DFT results

Compound, Theory, Remark, Result
orthorhombic BaTiO3 (010) on a zircon-type TaBO4 (100) substrate, r²SCAN+rVV10, -, work of separation 2.00 J/m²; shortest distance across 2.02 Å; interface dipole -2.33 eV
hexagonal Co (0001) on a rhombohedral AlF3 (10-11) substrate, r²SCAN+rVV10, this method failed a lab check: work of separation, work of separation 0.655 J/m²
Cmcm Hf3AlN(001) on P-4m2 InGaAs2(112) [zincblende (110)], r²SCAN+rVV10, this method failed a lab check: work of separation, work of separation 2.07 J/m²
R-3m PdCoO2(01-12) on F-43m ErNiSb(110), r²SCAN+rVV10, this method failed a lab check: work of separation, work of separation 2.82 J/m²
Fm-3m ScS(100) on Fm-3m Co2FeAl(100), r²SCAN+rVV10, -, work of separation 2.00 J/m²; shortest distance across 2.24 Å; contact potential -1.42 eV
P42/n Zr3Ge(110) on R3m BaTiO3(11-20), r²SCAN+rVV10, this method failed a lab check: work of separation, work of separation 2.49 J/m²
cubic K2Pt (111) on a rhombohedral Bi2Te3 (0001) substrate, r²SCAN+rVV10, -, work of separation 0.289 J/m²; shortest distance across 3.36 Å
tetragonal HfO2 (001) on a cubic Ge (100) substrate, r²SCAN+rVV10, -, work of separation 0.821 J/m²; shortest distance across 1.94 Å; interface dipole -0.139 eV